Computed values

formula; space group; method; remark; result; expt.
LaMg2SnSi; #107; r²SCAN; -; "second-order elastic constant C11 107 GPa; second-order elastic constant C12 33.9 GPa; second-order elastic constant C13 41.6 GPa; second-order elastic constant C33 94.1 GPa; second-order elastic constant C44 27.1 GPa; second-order elastic constant C66 44.0 GPa"; -
PtCu5Al2; Pbam; r²SCAN; -; calculated energy band gap 0.00 eV; -
n = 2 Ruddlesden–Popper Sr3Ti2O7; -; vdW-DF2; -; calculated energy band gap 1.86 eV; band gap = 3.2 eV (layered perovskite)
Na4CoO4; #2; HSE; -; calculated energy band gap 3.24 eV; -
La3MgNi8; #160; r²SCAN; -; maximum phonon energy 31 meV; -
amorphous Ga54In46 oxide; -; r²SCAN; a learned potential made the glass; static relative permittivity 13.3; -
CeSbBr6; #12; HSE; -; calculated min. direct gap 3.22 eV; -
HgIn2NpCl6; #146; r²SCAN+rVV10 shifted to the HSE06 gap; -; "index of refraction at 589 nm for light polarized perpendicular to the c-axis 2.21; c-axis refractive index at 589 nm 2.50"; -